First-principles data

With hybrid DFT (HSE06), we obtain for Ho on Ag's site in Ag2GaBO4 (I-4) (site 2a at 0 0 0) (remark: further charges may be stable; 4f levels left out) a transition level above valence band (+2/+1) of 1.93 eV, a transition level below conduction band (+2/+1) of 0.14 eV and a transition level below conduction band (+1/0) of 0.04 eV.

Calculations on nickel(III) oxide (Ia-3) with r²SCAN+U yield a site moments (O) of -0.14 μB.

Calculations on Bi2SbSe4 (C2/m) with r²SCAN+rVV10 yield a states at Fermi level with spin-orbit coupling of 0.36 per eV per atom.

With r²SCAN+rVV10, we obtain for H2BOF3 (P21/c) a bulk modulus of 17 GPa.

With DFT (r2SCAN), we obtain for Pt9Zn2In (P4/mmm) a nearest neighbours (Pt–Pt) of 2.75 Å, a nearest neighbours (Pt–Zn) of 2.75 Å and a nearest neighbours (Pt–In) of 2.78 Å.

Calculations on a (010)-oriented surface of RbCuO2 (Cmcm) (top layer Rb, then 2 O) with DFT (r2SCAN) yield a surface energy of 0.32 J/m2.

With DFT (r2SCAN), we obtain for Ho2Mo3Si4 (P21/c) an elastic constant (C44) of 105 GPa, an elastic constant (C55) of 103 GPa, an elastic constant (C66) of 125 GPa, an elastic constant (C15) of -1.1 GPa, an elastic constant (C25) of -10.6 GPa and an elastic constant (C35) of 8.2 GPa.

Calculations on c-Zr3N4 (I-43d) (+1% biaxial strain in the (110) plane) with GAM yield a lowest optical phonon at the zone centre (negative if imaginary) of 102.6 cm⁻¹.

Calculations on a neutral Si-site vacancy (VSi) in U2Co3Si (P63/mmc) (under silicon-rich conditions) with DFT (r2SCAN) yield a unrelaxed formation energy of 4.14 eV and a change of net moment of 0.0 μB.

Calculations on Zn vacancy in Mg2ZnSeS2 (Cmc21) (in the growth that favours it most) with r²SCAN with HSE06 band edges yield a formation energy with Fermi level at valence band top (charge -2) of 5.71 eV.

Calculations on FePt3Sb8 (P2/m) with DFT (r2SCAN) yield a states at the Fermi level of 0.21 per eV per atom.

With r²SCAN+SOC, we obtain for a Hf dopant on a Sc site (HfSc) in La3Sc2Ge3 (P63/mcm) (1 out of 8) (remark: doubtful: it includes the strain energy of another functional's geometry) a substitution energy of 0.82 eV.

Calculations on Ca8SnGeP2 (I4/mmm) (pressurized to 1 GPa) with DFT (PBEsol) yield a lowest optical phonon at the zone centre (negative if imaginary) of 82.24 cm⁻¹.

With hybrid DFT (HSE06), we obtain for Hg on Ag's site in Ag2HgGeS4 (Pc) (site 2a at 0.23 0.32 0.75) a transition level above valence band (+1/0) of 1.52 eV and a transition level below conduction band (+1/0) of 0.01 eV.

With r²SCAN with HSE06 band edges, we obtain for a Li dopant on a Ca site (LiCa) in calcium indate (Fd-3m) (at the chemical potential limit most favorable to the defect) (remark: further charges may be stable) a formation energy with Fermi level at valence band top (charge +1) of 1.99 eV, a formation energy with Fermi level at valence band top (charge 0) of 1.84 eV and a formation energy with Fermi level at valence band top (charge -1) of 2.98 eV.

With DFT (r2SCAN), we obtain for Ta2MnRh9 (P4/mmm) a sizes of spin moments (with spin-orbit coupling, Mn) of 3.82 μB and a net spin moment (with spin-orbit coupling) of 3.33 μB per formula unit.

Calculations on LuCu6O8Br (Fm-3m) with hybrid DFT (HSE06) yield a calculated gap of one spin of 2.40 eV.

With hybrid DFT (HSE06), we obtain for Se vacancy in Ge4Se9 (Pca21) (site 4a at 0.15 0.3 0.09) (remark: further charges may be stable) an emission width at 300 K (hole capture at charge -1) of 0.46 eV.

Calculations on a (121)-oriented surface of Sr3AsN (Pnma) (top layer 4 Sr, then Sr, from the bulk band edges) with hybrid DFT (HSE06) (remark: The ionisation energy lies outside the usual range, so it may be wrong) yield a surface ionization energy of 1.95 eV.

Calculations on a Mo dopant on a Ti site (MoTi) in ScHfTi2Sb2 (I4mm) (1 out of 10) with DFT (r2SCAN) yield a density of states within about 0.4 eV of the Fermi level of 0.722 states/eV per atom.

With r²SCAN+U shifted to the HSE06 gap, we obtain for CoFeO(BO3) warwickite (Pnma) a refractive index at 589 nm (along a) of 2.17, a refractive index at 589 nm (along b) of 2.11 and a refractive index at 589 nm (along c) of 2.13.

With DFT (r2SCAN), we obtain for ScMnSb2 (P4/nmm) an electrons per atom (filled shells, Sc 3d) of 1.9, a band centre from the Fermi level (filled shells, Sc 3d) of -2.18 eV, an electrons per atom (filled shells, Mn 3d) of 5.6, a band centre from the Fermi level (filled shells, Mn 3d) of -3.47 eV, an electrons per atom (filled shells, Sb 5s) of 1.7 and a band centre from the Fermi level (filled shells, Sb 5s) of -9.83 eV.

With r²SCAN+rVV10, without spin-orbit coupling, at 300 K, we obtain for LiGaSe2 (I-42d) a density-of-states mass of the electrons of 0.28 mₑ and a density-of-states mass of the holes of 0.73 mₑ.

With r²SCAN+rVV10 shifted to the HSE06 gap, we obtain for C8H20Cl4CuN2O4 (P21/c) a refractive index at long wavelengths of 1.65, an electronic permittivity of 2.74, a refractive index at 589 nm of 1.70, a birefringence at long wavelengths of 0.045, a birefringence at 589 nm of 0.069 and a Abbe number of 16.